Calculated properties

SmRh₂B₂C (space group #139) by DFT-PBEsol (remark: other calculations of this phase find no net moment) → net magnetic moment 5.25 μB/formula unit
MnPt4Li3 (space group Pmmm) by DFT-r2SCAN (remark: another spin order may be lower) → net magnetic moment 4.58 μB/formula unit
Hf₃ZrCrFeAl₆ (space group #6) by DFT-r2SCAN → net magnetic moment 0.00 μB/formula unit
Na₅Co₂F₁₂ (space group #146) by r2SCAN+U (remark: the magnetic order is undecided) → net magnetic moment 3.00 μB/formula unit
Th2CBi2 (space group R-3m) by r2SCAN+rVV10 → net magnetic moment 0.00 μB/formula unit
MnGa3O6 (space group C2/m) by DFT-r2SCAN → net magnetic moment 0.00 μB/formula unit
Ca₄P₂Se (space group #63) by DFT-r2SCAN → net magnetic moment 0.00 μB/formula unit
TlIn₂VCl₆ (space group #14) by r2SCAN+U+rVV10 → net magnetic moment 0.00 μB/formula unit
SrSm₂FeSe₅ (space group #140) by DFT-r2SCAN (remark: 4f moments left out; the magnetic order is undecided) → net magnetic moment 4.00 μB/formula unit
RbK₂(TeO₃)F (space group #8) by DFT-r2SCAN → net magnetic moment 0.00 μB/formula unit
CrFeNi₂P₂ (space group #189) by DFT-PBEsol (remark: another spin order may be lower) → net magnetic moment 3.21 μB/formula unit
vacancy-ordered double perovskite cesium hexabromoplatinate by r2SCAN+rVV10 → net magnetic moment 0.00 μB/formula unit
Mn₃P₂O₁₀ (space group #14) by DFT-r2SCAN (remark: another spin order may be lower) → net magnetic moment 10.99 μB/formula unit
RuIr2Ge (space group Fm-3m) by DFT-r2SCAN (remark: another spin order may be lower) → net magnetic moment 3.50 μB/formula unit
Y₃GaN₂ (space group #194) by DFT-r2SCAN → net magnetic moment 0.00 μB/formula unit
Ge₂VSbSe₅ (space group #156) by DFT (LDA) (remark: another spin order may be lower) → net magnetic moment 2.00 μB/formula unit